crystal & symmetry & measured & theory & remark & result \\
\hline
Mn$_{5}$O$_{12}$V$_{4}$ & C2/c, no. 15 & - & r2SCAN+U & - & energy above the hull (EAH) 10 meV atom⁻¹; volumetric mass density 4.76 g/cc \\
DyFrTe$_{4}$ & P4/nbm, no. 125 & - & r2SCAN+rVV10 & 4f levels left out & energy above the hull (EAH) 0.0 meV atom⁻¹; volumetric mass density 6.63 g/cc; formation energy with SOC -1.095 eV per atom \\
Ba4Te3S & Pmmm & - & r2SCAN+rVV10 & - & energy above the hull (EAH) 41 meV atom⁻¹; atomization energy per atom 4.59 eV per atom; volumetric mass density 4.93 g/cc; formation energy with SOC -2.152 eV per atom \\
AgBaGdPo$_{3}$ & Cmcm, no. 63 & - & r2SCAN+rVV10 & - & energy above the hull (EAH) 0.0 meV atom⁻¹; atomization energy per atom 4.06 eV per atom; volumetric mass density 8.27 g/cc; formation energy with SOC -1.122 eV per atom \\
lead indium aluminum chloride PbInAlCl$_{6}$ & P312, #149 & - & r2SCAN+rVV10 & - & energy above the hull (EAH) 95 meV atom⁻¹; atomization energy per atom 3.40 eV per atom; volumetric mass density 3.53 g/cc; formation energy with SOC -1.429 eV per atom \\
C$_{12}$H$_{17}$N$_{3}$O$_{2}$S & P$\bar{1}$, no. 2 & - & r2SCAN+rVV10 & - & energy above the hull (EAH) 190 meV atom⁻¹; atomization energy per atom 4.61 eV per atom; volumetric mass density 1.40 g/cc \\
ZnIn2Cl4 & P21/m & - & r2SCAN+rVV10 & - & energy above the hull (EAH) 7 meV atom⁻¹; atomization energy per atom 2.93 eV per atom; volumetric mass density 3.76 g/cc \\
rhodium vanadate (RhVO$_{4}$) & Pnc2, no. 30 & - & DFT (r2SCAN) & - & energy above the hull (EAH) 12 meV atom⁻¹; atomization energy per atom 5.42 eV per atom; volumetric mass density 6.01 g/cc \\
AgBaPuS$_{3}$ & Cmcm, no. 63 & - & r2SCAN+rVV10 & - & energy above the hull (EAH) 0.0 meV atom⁻¹; atomization energy per atom 4.85 eV per atom; volumetric mass density 6.56 g/cc; formation energy with SOC -1.784 eV per atom \\
CaCl$_{2}$O$_{2}$Pb$_{2}$ & C2/m, no. 12 & - & r2SCAN+rVV10 & - & energy above the hull (EAH) 0.0 meV atom⁻¹; atomization energy per atom 4.39 eV per atom; volumetric mass density 5.94 g/cc; formation energy with SOC -1.920 eV per atom \\
Sc(OH)I2·5H2O & P-1 & - & r2SCAN+rVV10 & - & energy above the hull (EAH) 0.0 meV atom⁻¹; atomization energy per atom 3.78 eV per atom; volumetric mass density 2.62 g/cc; formation energy with SOC -1.285 eV per atom \\
Li$_{3}$NaO$_{6}$TeZn & C2, no. 5 & - & DFT (r2SCAN) & - & energy above the hull (EAH) 6 meV atom⁻¹; atomization energy per atom 4.04 eV per atom; volumetric mass density 4.63 g/cc; formation energy with SOC -1.816 eV per atom \\
C$_{29}$H$_{32}$N$_{4}$O$_{4}$ & I$\bar{4}$, no. 82 & - & r2SCAN+rVV10 & - & energy above the hull (EAH) 192 meV atom⁻¹; atomization energy per atom 4.90 eV per atom; volumetric mass density 1.30 g/cc \\
Cs$_{2}$Pb$_{2}$S$_{2}$Te & C2/m, no. 12 & - & r2SCAN+rVV10 & - & energy above the hull (EAH) 96 meV atom⁻¹; atomization energy per atom 3.19 eV per atom; volumetric mass density 5.02 g/cc; formation energy with SOC -0.795 eV per atom \\
Cl$_{8}$Na$_{2}$PaPb & P2/m, no. 10 & - & r2SCAN+rVV10 & - & energy above the hull (EAH) 52 meV atom⁻¹; atomization energy per atom 3.88 eV per atom; volumetric mass density 3.68 g/cc; formation energy with SOC -1.960 eV per atom \\
KNbS$_{6}$ & Cc, no. 9 & - & DFT (r2SCAN) & - & energy above the hull (EAH) 0.0 meV atom⁻¹; atomization energy per atom 3.96 eV per atom; volumetric mass density 2.73 g/cc \\
Cl$_{7}$Na$_{3}$U & P1, no. 1 & - & r2SCAN+U & - & energy above the hull (EAH) 33 meV atom⁻¹; volumetric mass density 3.11 g/cc \\
BeN$_{4}$SrTh$_{2}$ & Cmcm, no. 63 & - & DFT (r2SCAN) & - & energy above the hull (EAH) 56 meV atom⁻¹; atomization energy per atom 6.09 eV per atom; volumetric mass density 7.94 g/cc; formation energy with SOC -1.516 eV per atom \\
F$_{2}$HNO$_{3}$Xe & Pnma, no. 62 & - & r2SCAN+rVV10 & - & energy above the hull (EAH) 136 meV atom⁻¹; atomization energy per atom 2.76 eV per atom; volumetric mass density 3.46 g/cc; formation energy with SOC -0.588 eV per atom \\
BaCaHfSnO6 & F-43m & - & DFT (r2SCAN) & - & energy above the hull (EAH) 90 meV atom⁻¹; atomization energy per atom 6.07 eV per atom; volumetric mass density 6.86 g/cc; formation energy with SOC -2.986 eV per atom \\
CuSr$_{3}$ & Pnma, no. 62 & - & DFT (r2SCAN) & - & energy above the hull (EAH) 60 meV atom⁻¹; atomization energy per atom 2.30 eV per atom; volumetric mass density 3.28 g/cc \\
Bi$_{2}$Ca$_{4}$O & I4/mmm, no. 139 & - & r2SCAN+rVV10 & - & energy above the hull (EAH) 0.0 meV atom⁻¹; atomization energy per atom 4.16 eV per atom; volumetric mass density 5.40 g/cc; formation energy with SOC -1.734 eV per atom \\
BaO$_{6}$WZr & P$\bar{3}$1c, no. 163 & - & DFT (r2SCAN) & - & energy above the hull (EAH) 91 meV atom⁻¹; atomization energy per atom 6.71 eV per atom; volumetric mass density 5.90 g/cc; formation energy with SOC -3.068 eV per atom \\
Cs2Cd2O3 & P21/c & - & DFT (r2SCAN) & - & energy above the hull (EAH) 16 meV atom⁻¹; atomization energy per atom 2.95 eV per atom; volumetric mass density 6.17 g/cc \\
FeRb$_{2}$Se$_{2}$ & Ibam, no. 72 & - & r2SCAN+rVV10 & - & energy above the hull (EAH) 17 meV atom⁻¹; atomization energy per atom 3.43 eV per atom; volumetric mass density 4.11 g/cc \\
C$_{6}$H$_{14}$Mn$_{2}$N$_{2}$O$_{10}$P$_{2}$ & P2$_{1}$/c, no. 14 & - & r2SCAN+rVV10 & - & energy above the hull (EAH) 157 meV atom⁻¹; atomization energy per atom 4.61 eV per atom; volumetric mass density 2.28 g/cc \\
TiTaO4 & I41md & - & r2SCAN+U & - & energy above the hull (EAH) 0.0 meV atom⁻¹; volumetric mass density 7.09 g/cc; formation energy with SOC -3.236 eV per atom \\
Bi(SO4)F & C2/m & - & DFT (r2SCAN) & - & energy above the hull (EAH) 12 meV atom⁻¹; atomization energy per atom 4.17 eV per atom; volumetric mass density 5.24 g/cc; formation energy with SOC -1.588 eV per atom \\
AcPuZrO6 & P-31c & - & DFT (r2SCAN) & - & energy above the hull (EAH) 74 meV atom⁻¹; atomization energy per atom 6.73 eV per atom; volumetric mass density 7.53 g/cc; formation energy with SOC -3.492 eV per atom \\
MnO$_{6}$TaV & P$\bar{3}$1c, no. 163 & - & r2SCAN+U & - & energy above the hull (EAH) 89 meV atom⁻¹; volumetric mass density 6.34 g/cc; formation energy with SOC -2.583 eV per atom \\
RbSbBrF3 & P-1 & density 4.23 g/cm³ (triclinic, single crystal, measured density) & DFT (r2SCAN) & - & energy above the hull (EAH) 0.0 meV atom⁻¹; atomization energy per atom 3.58 eV per atom; volumetric mass density 4.23 g/cc; formation energy with SOC -2.359 eV per atom \\
MnNa$_{2}$S$_{6}$Zr$_{2}$ & C2/m, no. 12 & - & DFT (r2SCAN) & - & energy above the hull (EAH) 1 meV atom⁻¹; atomization energy per atom 4.76 eV per atom; volumetric mass density 3.28 g/cc \\